crystal  symmetry  method  average electron effective mass [m₀]
C$_{10}$H$_{9}$Cl$_{2}$NO$_{3}$  P-1, no. 2  r²SCAN+rVV10  4.40